Computed values

Task: estimate the LDA result for kesterite CZTS (under biaxial strain of +1.2% in the (001) plane) (remark: doubtful: the gap is so narrow that the bands may be crossed or inverted).
Answer: computed smallest valence-to-conduction band gap at the same k-point 0.110 eV

Q: What does r²SCAN give for In (space group Im-3m)?
A: The real dielectric function ε1(633 nm) is -44 and the dielectric loss factor ε″ at 633 nm wavelength is 12.